Simulation summary

Task: estimate the r2SCAN with independent particles and r2SCANh's gap, at long wavelengths result for Li<sub>2</sub>Mg<sub>3</sub>Si<sub>2</sub> [P4<sub>2</sub>mc, tetragonal] (gap: own, wavelength: 589, thickness: 500).
Answer: static refractive index in the independent-particle approximation 3.687 and Δn(ω→0) in the IPA 0.002